Calculated properties

With mBEEF, we obtain for Ag2AlH5 in P4/mmm a cell volume V of 91.89 Å³ and a number of atoms in the cell of 8.
Calculations on InS in C2/m, No. 12 with optB86b-vdW yield a cell volume V of 187.2 Å³ and a number of atoms in the cell of 8.
Calculations on ThGa2C in R-3m with DFT (PBEsol) yield a cell volume V (hexagonal axes) of 668.3 Å³ and a number of formula units Z of 9.
Calculations on cubic perovskite CaSnO3 in Pm-3m with DFT (PBEsol) yield a cell volume V of 65.12 Å³ and a number of formula units Z of 1.